DFT results

Sc3PtSi3 (space group C2/m) by r²SCAN => average QTAIM atomic volume of Sc 11.5 Å^3, average QTAIM atomic volume of Pt 24.5 Å^3, average QTAIM atomic volume of Si 21.3 Å^3
Zn4Ba3Si2 (space group C2/m), (001)-oriented surface, terminated by Zn over Ba by r²SCAN => mean of the two principal surface stresses (tension positive) 0.3 N/m
Tl6TeO6 (space group R-3) by r²SCAN => electron Fröhlich parameter α_e 2.40, electron polaron binding energy E_p 78 meV, polaron-renormalized electron effective mass 1.5 m_e, mean polar LO phonon energy 31 meV
AlAg3Mg4 (space group P4/mmm) by r²SCAN => G 25.5 GPa, modulus of elasticity 67.7 GPa, Poisson's ratio 0.33, ρ 5.09 g/cc, bulk modulus B 66.2 GPa, universal anisotropy index (5G_V/G_R + K_V/K_R − 6) 7.2
InCu6Sc12 (space group Im-3) by r²SCAN => G 37.2 GPa, modulus of elasticity 96.0 GPa, Poisson's ratio 0.29, ρ 4.49 g/cc, bulk modulus B 76.7 GPa, universal anisotropy index (5G_V/G_R + K_V/K_R − 6) 0.02
MgCeTlS3 (space group Pnma) by r2SCAN+rVV10 => Tl 6s PDOS per atom integrated over occupied states 1.9, centroid of the occupied Tl 6s PDOS (E_VBM = 0) -5.24 eV, Tl 6p PDOS per atom integrated over occupied states 0.9, Ce 5d PDOS per atom integrated over occupied states 1.7, Ce 4f PDOS per atom integrated over occupied states 1.2, centroid of the occupied Ce 4f PDOS (E_VBM = 0) -0.30 eV
KTa0.5Nb0.5O3/PbSnO3 interface on a (001) KTa0.5Nb0.5O3 substrate by a dielectric-dependent hybrid + spin-orbit coupling => valence band offset (KTa0.5Nb0.5O3 relative to PbSnO3) -0.483 eV, calculated band gap E_g of KTa0.5Nb0.5O3 3.288 eV, calculated band gap E_g of PbSnO3 3.181 eV
PtLaSr (space group P4/mmm) by r²SCAN => total DOS at the Fermi energy calculated with SOC 0.67 per eV per atom
BeZnPb2Sb2As2 (space group P1) by r²SCAN => electronic DOS in a window of about ±0.4 eV centered on the Fermi energy 0.125 states/eV per atom, highest Γ-point phonon frequency of the simulation cell 494.6 cm⁻¹
CuPt7Pd2Sb2 (space group Cmmm) by r²SCAN => volume per atom 16.2 Å3/atom
C16H16N2O2S2 (space group C2/c) by r2SCAN+rVV10 => splitting of the top two valence bands 0.00 eV
Fe4VTi (space group F-43m) by r²SCAN => principal EFG component V_zz at the Ti site 0.00 ×10²¹ V/m², principal EFG component V_zz at the V site 0.00 ×10²¹ V/m², principal EFG component V_zz at the Fe site -6.53 ×10²¹ V/m², iron electric field gradient (EFG) asymmetry parameter 0.00
V3Ti2Cr3Li4O16 (space group P1) by r2SCAN+U => largest sphere-integrated spin magnetic moment 2.38 μ_B
MoBa2O3F4 (space group Cc) by r²SCAN => m*_DOS (electrons) 5.4 m_e, 300 K effective density of conduction-band states N_C 3.2e+20 cm⁻³, E_CB2 − E_CB1 0.08 eV, hole mass 12 m_e, density-of-states mass m_d* for holes 13 m_e, VB effective density of states at 300 K 1.2e+21 cm⁻³
Ru(10-11)–single-layer GaSe interface by r2SCAN+rVV10 with HSE06 band edges (remark: this method failed a lab check: a barrier's change between two contacts, against spectra) => electron Schottky barrier 0.975 eV, hole Schottky barrier 2.013 eV
AlNaH2 (space group Pm) by r²SCAN => E_form -0.15 eV/atom
In2VO5 (space group Pna21), at 600 K by r2SCAN+U => cubic-to-harmonic force ratio in percent at classical thermal displacements 22, four-phonon share of heat-carrying phonon scattering in per cent 7, tunnelling contribution as a percentage of thermal conductivity 31
AgHfO5P (space group C2/c) by r²SCAN => maximum phonon frequency 1131 cm⁻¹, highest zone-center longitudinal optical phonon frequency 1120 cm⁻¹, phonon band centre 412 cm⁻¹, Debye temperature from the first moment of the phonon density of states 789 K, max. phononic bandgap width 206 cm⁻¹, vibrational zero-point energy 76.5 meV atom⁻¹
IrBaAs (space group P213) by r2SCAN+rVV10 => total DOS at the Fermi energy calculated with SOC 0.27 per eV per atom
BaCuAmO5B (space group P4bm) by r²SCAN => distance to the convex hull 35 meV atom⁻¹, atomisation energy per atom 5.76 eV/atom, ρ 7.84 g/cc, formation enthalpy with spin-orbit coupling -2.597 eV/atom
AgMg2F5 (space group Cmcm), -2% isotropic strain within the (001) plane by HISS+SOC => calculated minimum direct band gap 5.280 eV, strain-induced change in total energy 4.343 meV atom⁻¹, mean in-plane stress σ_∥ (positive = tensile) -2.812 GPa
Rb2SiP2 (space group Ibam) by HSE06 => volume per atom 30.0 Å3/atom
Fe3Tb4B6 (space group C2/m) by r²SCAN => closest B–B contact distance 1.77 Å, NN Fe–B separation 2.15 Å, closest Fe–Fe contact distance 2.48 Å, NN Tb–B separation 2.64 Å
LaRh3Cu2 (space group P6/mmm) by r²SCAN => partial DOS of La 5d states at E_F per eV and La atom 0.17, partial DOS of La 4f states at E_F per eV and La atom 0.046, partial DOS of Rh 4d states at E_F per eV and Rh atom 1.05, partial DOS of Cu 3d states at E_F per eV and Cu atom 0.24